Q: What does GGA-PBEsol give for LaNdPt2CdSnGe2 in No. 71?
A: The density is 10.03 g/cm³ and the states at Fermi level is 0.45 per eV per atom.